Calculations on calcium gallate (CaGa2O4) (Cmcm, no. 63) with DFT (r2SCAN) yield a volume of the conventional unit cell of 289.9 Å³ and a number of atoms in the cell of 28. Calculations on Sc4Ir (P-1) with vdW-DF3-opt1 yield a volume of the conventional unit cell (Z = 1) of 103.3 Å³ and a volume per atom of 20.66 Å³. Calculations on Li4Cu2Ga13 (R3m, no. 160) with DFT (r2SCAN) yield a volume of the conventional unit cell (hexagonal axes, 57 atoms) of 1047 Å³. With DFT (r2SCAN), we obtain for FrLiPbO3 (P2_1/m, no. 11) a volume of the conventional unit cell of 211.1 Å³ and a number of formula units Z of 2. With r2SCAN+D3, we obtain for LiSrBO3 (P2_1/c, no. 14) a volume of the conventional unit cell (24 atoms) of 273.1 Å³. With DFT (PBEsol), we obtain for Ba3SrZn2O6 (C2, no. 5) a volume of the conventional unit cell (24 atoms) of 397.9 Å³. Calculations on Sn4Si4C5Ge3 (P3m1) with DFT (LDA) yield a volume of the conventional unit cell (Z = 1) of 261.8 Å³. With vdW-DF3-opt2, we obtain for YAB (YAB) (R32, no. 155) a volume of the conventional unit cell (hexagonal axes) of 544.2 Å³ and a number of formula units Z of 3. Calculations on VCo2Al (Fm-3m) with DFT (LDA) yield a volume of the conventional unit cell of 177.6 Å³ and a number of formula units Z of 4. With PET-OMAD-S (machine-learned potential), we obtain for HgZnSe2 (Pmn21) a volume of the conventional unit cell of 202.5 Å³ and a number of atoms in the cell of 8. With DFT (r2SCAN), we obtain for Ni4SiGe (Pmn21) a volume of the conventional unit cell of 133.6 Å³, a number of formula units Z of 2 and a volume per atom of 11.14 Å³. With PET-OMat-S (machine-learned potential), we obtain for Rb3KSe2 (P-4m2, no. 115) a volume of the conventional unit cell of 259.7 Å³, a number of formula units Z of 1 and a volume per atom of 43.28 Å³. With r2SCAN+rVV10, we obtain for NaSnP (R3m, no. 160) a volume of the conventional unit cell (hexagonal axes, Z = 3) of 230.7 Å³ and a volume per atom of 25.63 Å³. With DFT (r2SCAN), we obtain for La2S2HF (P-6m2, no. 187) a volume of the conventional unit cell of 113.7 Å³ and a number of atoms in the cell of 6. With DFT (r2SCAN), we obtain for Fe2Al2Si3 (I4/mmm, no. 139) a volume of the conventional unit cell (14 atoms) of 186.6 Å³. With r2SCAN+rVV10, we obtain for Cs4Ni2Te5S (Pm, no. 6) a volume of the conventional unit cell of 434.9 Å³ and a number of formula units Z of 1.